Calculations on CdPbF6 (R-3) with r2SCAN shifted to the HSE06 gap yield a refractive index at 589 nm (across c) of 1.59 and a refractive index at 589 nm (along c) of 1.60.

Calculations on Ga3AlS4F4 (P3m1) with mTASK yield a calculated band gap of 5.42 eV.

With r2SCAN+rVV10 with HSE06 band edges, we obtain for R-3m NaLuS2 (0001) covered by Pbam Ca2SnO4 (010) a valence offset (film less substrate) of -1.03 eV and a conduction offset (film less substrate) of 0.20 eV.

Calculations on AlInZr4C2 (P-6m2) with r2SCAN yield a volume of 17.9 Å³ per atom.

With r2SCAN, we obtain for RhSCl (R-3m) a bulk modulus of 30 GPa.

Calculations on TbNaSe2 (R-3m) with r2SCAN+rVV10 shifted to the HSE06 gap yield a refractive index at long wavelengths of 2.36, an electronic permittivity of 5.59, a refractive index at 589 nm of 2.52, a birefringence at long wavelengths of 0.131, a birefringence at 589 nm of 0.177 and a Abbe number of 11.

Calculations on AgAlSnS4 (I-4) (+1.6% biaxial strain in the (001) plane) with r2SCAN yield a lowest optical phonon at the zone centre (negative if imaginary) of 57.04 cm⁻¹, a mean electronic relative permittivity of 5.602, a long-wavelength refractive index (mean over directions) of 2.367 and a birefringence (extraordinary less ordinary index) of -0.064.

With r2SCAN, we obtain for CeLaSi (I4/mmm) a colour CIELAB (L*) of 78, a colour CIELAB (a*) of -2, a colour CIELAB (b*) of 2 and a colour CIELAB (C*) of 3.